Simulation summary

According to r2SCAN+U, La₂Co₂O₇ (space group No. 82) has an energy above hull of 188 meV/atom and a density of 6.00 g/cm³.
According to r²SCAN, AgCd2GaS4 (space group I-42m) has an elastic constant (C11) of 80.3 GPa, an elastic constant (C12) of 56.8 GPa, an elastic constant (C13) of 56.6 GPa, an elastic constant (C33) of 74.7 GPa, an elastic constant (C44) of 26.3 GPa and an elastic constant (C66) of 28.4 GPa.
At the r²SCAN level, the (Cd(In)–V(P)) defect complex in InP shows a transition level above valence band (+2/0) of 0.19 eV.
According to r2SCAN+U, Mn₂ZrSnO₆ (space group No. 146) has a volume of 12.0 Å³/atom.
At the r²SCAN level, BaAg₂Ga₂ (space group No. 139) (remark: metallic, and in good metals electrons carry most of the heat) shows a bulk over shear modulus of 2.66, a longitudinal sound speed of 3.47 km/s, a transverse sound speed of 1.74 km/s, a mean sound speed of 1.95 km/s, a Debye temperature of 203 K and a minimum lattice thermal conductivity of 0.47 W/(m K).
At the r2SCAN with hybrid band edges level, 4H-SiC covered by LuN₀.₁₄O₁.₂₉ (remark: a learned potential made the glass; this method failed a lab check: barrier for electrons) shows an electron barrier of -0.459 eV.
According to r²SCAN, NiSbTe (space group No. 31) has a nearest neighbours (Ni–Sb) of 2.58 Å and a nearest neighbours (Ni–Te) of 2.58 Å.
At the r2SCAN+rVV10 level, BaPb2GeCl8 (space group P2/m) shows an energy above hull of 87 meV/atom, a cohesive energy of 3.56 eV/atom, a density of 4.49 g/cm³ and a formation energy with spin-orbit coupling of -1.587 eV/atom.
According to r²SCAN, Ca2TeO5 (space group C2/c) has an elastic constant (C11) of 162 GPa, an elastic constant (C12) of 73.9 GPa, an elastic constant (C13) of 103 GPa, an elastic constant (C22) of 174 GPa, an elastic constant (C23) of 41.6 GPa and an elastic constant (C33) of 232 GPa.
At the r²SCAN level, Ba₂SbO₄ (space group No. 139) shows an absorption of a small sphere in water (400 to 700 nm) of 1.3 μm²/μm³ and an absorption of a small sphere in water (700 to 1350 nm) of 27 μm²/μm³.
At the PET-MAD-S 1.6 (machine-learned potential) level, Na₂Al₂Po₃Te (space group No. 42) shows a transverse speed of sound in a polycrystal of 1.243 km/s and an elastic Debye temperature of 131.6 K.
According to r2SCAN+U, NaPuCl₆ (space group No. 225) has an energy above hull of 111 meV/atom and a density of 2.64 g/cm³.
At the a dielectric-dependent hybrid + SOC level, a β-Ga₁.₇₅Al₀.₂₅O₃/β-AlGa₀.₅In₀.₅O₃ heterostructure grown on β-Ga₂O₃(2̄01) shows an electron barrier from the first layer into the second of 0.132 eV, a theoretical first layer's gap of 5.25 eV and a theoretical second layer's gap of 5.13 eV.
According to r2SCAN with HSE06 band edges, O on P's site in Mg2SnSiP4 (space group I-4) has a transition level above valence band (+1/0) of 0.94 eV, a transition level below conduction band (+1/0) of 1.40 eV, a transition level above valence band (0/-1) of 1.28 eV and a transition level below conduction band (0/-1) of 1.06 eV.
According to r2SCAN+rVV10, BaLa₂O₄ (space group No. 227) has an elongation of the equilibrium shape of 1, a flatness of the equilibrium shape of 1, a mean surface energy of the equilibrium shape of 0.972 J/m², a formation energy of a 5 nm particle of -3.290 eV per atom and a sphericity of the equilibrium shape of 0.96.
At the r2SCAN+rVV10 level, Bi₄CdS₇ (space group No. 8) shows an electron density of states mass of 0.63 m_e, an effective density of conduction states at 300 K of 1.3e+19 per cm³, a distance to the next conduction band of 0.19 eV, a hole mass of 0.63 m_e, a hole density of states mass of 1.1 m_e and an effective density of valence states at 300 K of 3e+19 per cm³.
According to r²SCAN, Na3MnRh3S8 (space group R-3m) has a nearest neighbours (Mn–S) of 2.38 Å, a nearest neighbours (Rh–S) of 2.38 Å and a nearest neighbours (Na–S) of 2.85 Å.
At the G0W0@r2SCAN (with r2SCAN's spin-orbit coupling added) level, RaIn₂P₂ (space group No. 194) shows a theoretical least direct gap by G0W0 with spin-orbit coupling of 0.53 eV and a theoretical excess of the least direct gap over the band gap by G0W0 with spin-orbit coupling of 0.00 eV.
According to HSE, LiTaRhTl (space group No. 216) has a theoretical smallest direct gap of 1.806 eV and a hole mass (harmonic mean over directions) of 0.445 m_e.
At the r²SCAN level, Au₃Al (space group No. 71) shows a states at Fermi level with spin-orbit coupling of 0.22 per eV per atom.
At the HSE level, WMoSi2C4 (space group P3m1) shows a theoretical band gap of 0.00 eV.
According to r2SCAN+rVV10 shifted to the HSE06 gap, Cs3Pu2Cl8 (space group P-1) has a theoretical onset above band gap of 0.01 eV and a direct absorption at 589 nm of 0.83 per μm.
At the r²SCAN level, HfTi₂N (space group No. 194) shows a volume of 14.7 Å³/atom.
According to r²SCAN, SrCaAg (space group No. 12) has a bulk modulus of 22 GPa.
According to r²SCAN, K₂Al₂As₂O (space group No. 2) (remark: doubtful) has a hole mass (harmonic mean over directions) of 0.466 m_e.
At the r²SCAN level, NaHoS₂ (space group No. 166) (evaluated at temperature T = 300 K) shows a median speed (heat carriers along the worst direction) of 1.9 km/s and a median lifetime (heat carriers along the worst direction) of 29 ps.
According to r²SCAN, Sc₃PdAg₂ (space group No. 123) has a volume of 19.2 Å³/atom.
According to r²SCAN, RbPbIO₆ (space group No. 182) has a bulk modulus of 46 GPa.
At the HSE06 + SOC level, holes in Ga2Se3 (space group I41md) shows a Seebeck coefficient at 300 K (doping 1e+18 per cm³) of 438 μV/K, a Seebeck coefficient at 300 K (doping 1e+19 per cm³) of 250 μV/K, a Seebeck coefficient at 300 K (doping 1e+20 per cm³) of 117 μV/K and a Seebeck coefficient at 300 K (doping 1e+21 per cm³) of 52 μV/K.
At the r2SCAN+rVV10 level, CaCd₂Br₆ (space group No. 12) shows a mean electron mass of 0.36 m_e.
According to r2SCAN and r2SCAN+rVV10, Sr₂B₂S₅ (space group No. 1) has a largest Pockels coefficient of 3.37 pm/V, a largest n3r of 30.7 pm/V and a largest n3r over the permittivity along the field of 3.75 pm/V.
According to r²SCAN, a V₄GeC₂As(101̄1) slab (space group No. 187) (top layer V, then C) has a work function of 3.59 eV.